Calculated properties

trigonal Ac3CuGa2O9 (P-3m1) was studied in r2SCAN shifted to the HSE06 gap, where its refractive index at 589 nm (E ⊥ c) equals 2.71 and its refractive index along the c axis at 589 nm equals 2.50.

trigonal Ag3Co(CN)6 (silver hexacyanocobaltate(III)) (P-31m) was studied in r2SCAN shifted to the HSE06 gap, where its refractive index at 589 nm (E ⊥ c) equals 1.79 and its refractive index along the c axis at 589 nm equals 1.90.

Ba3Sb2O (Pbam) was studied in r2SCAN+rVV10 shifted to the HSE06 gap, where its real part of the refractive index for E ∥ a at 589 nm equals 3.31, its refractive index along the b axis at 589 nm equals 2.91 and its refractive index along the c axis at 589 nm equals 2.94.

Within r2SCAN shifted to the HSE06 gap, tetragonal K3ZnH5 (I4/mcm) is found to have a refractive index at 589 nm (E ⊥ c) of 1.71 and a refractive index along the c axis at 589 nm of 1.72.